DFT results

formula, symmetry, system, functional, remark, result
Ba3Y2O6, I4/mmm, electron trapped by its own lattice distortion, r²SCAN, no self-trapped carrier was found, energy gain of the trapped state over the delocalized state 0.00 eV
Al5C3N, P63mc, self-trapped hole, r²SCAN, no self-trapped carrier was found, energy gain of the trapped state over the delocalized state 0.00 eV
HgCd7Te8, F-43m, self-trapped hole, r2SCAN+rVV10, no self-trapped carrier was found, energy gain of the trapped state over the delocalized state 0.00 eV
CaAgBi, P6_3mc, small hole polaron, r2SCAN+rVV10, no self-trapped carrier was found, energy gain of the trapped state over the delocalized state 0.00 eV
C20H14N2O8, P-1, small hole polaron, r2SCAN+rVV10, -, energy gain of the trapped state over the delocalized state 0.70 eV; height of the level above the top of the valence band 1.42 eV; strain energy of the distorted lattice 0.72 eV; hopping barrier 0.31 eV
Ba2MgBi2, Cmc2_1, small hole polaron, r2SCAN+rVV10, no self-trapped carrier was found, energy gain of the trapped state over the delocalized state 0.00 eV
K2ThSeS2, C2/m, electron trapped by its own lattice distortion, r2SCAN+rVV10, -, energy gain of the trapped state over the delocalized state 0.09 eV; trap level below the conduction band edge 0.60 eV; strain energy of the distorted lattice 0.51 eV
CdGaSbS, R3m, small hole polaron, r2SCAN+rVV10, no self-trapped carrier was found, energy gain of the trapped state over the delocalized state 0.00 eV
high-BaSi2O5, -, electron trapped by its own lattice distortion, r²SCAN, -, energy gain of the trapped state over the delocalized state 0.08 eV; trap level below the conduction band edge 2.87 eV; strain energy of the distorted lattice 2.79 eV
SbO2F, Cc, small hole polaron, r²SCAN, -, energy gain of the trapped state over the delocalized state 0.87 eV; height of the level above the top of the valence band 2.10 eV; strain energy of the distorted lattice 1.23 eV; hopping barrier 0.30 eV
BiInSe3, R3m, self-trapped hole, r2SCAN+rVV10, no self-trapped carrier was found, energy gain of the trapped state over the delocalized state 0.00 eV
2H-YCuO2, -, electron trapped by its own lattice distortion, r²SCAN, the carrier may be free, energy gain of the trapped state over the delocalized state 0.81 eV; trap level below the conduction band edge 2.15 eV; strain energy of the distorted lattice 1.34 eV; hopping barrier 0.23 eV
MgZn4S5, P3m1, self-trapped electron, r²SCAN, no self-trapped carrier was found, energy gain of the trapped state over the delocalized state 0.00 eV
ordered Mg0.25Cd0.5Zn0.25Te, I-4, electron trapped by its own lattice distortion, r2SCAN+rVV10, no self-trapped carrier was found, energy gain of the trapped state over the delocalized state 0.00 eV
AgPtO2, P2/m, small hole polaron, r²SCAN, no self-trapped carrier was found, energy gain of the trapped state over the delocalized state 0.00 eV
YPtSb, F-43m, electron trapped by its own lattice distortion, r²SCAN, no self-trapped carrier was found, energy gain of the trapped state over the delocalized state 0.00 eV